MnFe2F9 (C2/c) / r2SCAN+U / cell volume V 710.9 Å³ / number of atoms in the cell 48
Cr4Ru8BeSn3 (Pm-3m) / MACE-MPA-0 (machine-learned potential) (remark: not the ground state) / cell volume V (Z = 1) 229.9 Å³